| formula | space group | case | method | remark | result |
|---|---|---|---|---|---|
| hexagonal Mg2Al2O5 | P6_3/mmc | - | GGA-PBEsol | without LO-TO splitting | highest-frequency Γ mode without LO–TO splitting 761 1/cm |
| orthorhombic Cu2In | Cmcm | at a pressure of 4 GPa | r²SCAN | - | min. optical phonon freq. at Γ (imag. as negative) 91.04 1/cm |
| PuV4O12 | Pbcn | - | HSE | - | theoretical band gap 3.32 eV |
| Tb7CoI12 | R-3 | at 600 K | r²SCAN+rVV10 | - | a-axis κ_ph within one 100 nm crystallite 0.31 W/m·K; intragrain lattice thermal conductivity along b for a grain size of 100 nm 0.31 W/m·K; grain-interior phonon thermal conductivity parallel to c at 100 nm grain size 0.34 W/m·K |
| triclinic C11H16Cl3N5Pd | P-1 | - | r²SCAN+rVV10 with HSE06 band edges | only lower bounds | p-type limit of E_F − E_V 1.43 eV |
| monoclinic Y6CTe5 | C2/m | - | r²SCAN+rVV10 | - | ρλ along the worst axis 25.2 ×10⁻¹⁶ Ω m² |
| rhombohedral LiMnCl3 | R-3 | - | r²SCAN+U | - | CBM effective mass 4.10 mₑ |
| rhombohedral Li2AcPuO6 | R-3 | - | HSE | - | theoretical E_g^dir 3.43 eV |